Simulation summary

With r2SCAN with spin–orbit coupling, we obtain for Mg2Rh5GeB2 (P4/mbm) (remark: The undoped crystal's own electrons and holes change the coefficient by 10 μV/K or more up to 10²⁰ per cm³ at 300 K, up to 10²⁰ at 600 K and up to 10²¹ at 900 K, and the second set's often at heavier doping and lower temperature too. Those values hang on the overlap, and on giving electrons and holes the same relaxation time. r2SCAN can close a real gap) an intrinsic Seebeck coefficient along the a axis at 300 K of 18 μV/K, an intrinsic Seebeck coefficient along the a axis at 600 K of 14 μV/K, an intrinsic Seebeck coefficient along the a axis at 900 K of 10 μV/K, an intrinsic c-axis thermopower at 300 K of 26 μV/K, an intrinsic c-axis thermopower at 600 K of 39 μV/K and an intrinsic c-axis thermopower at 900 K of 47 μV/K.